* Au2Pb in Fd-3m: SevenNet-0 (machine-learned potential) unit-cell volume (24 atoms) 534.6 Å³, volume per atom 22.28 Å³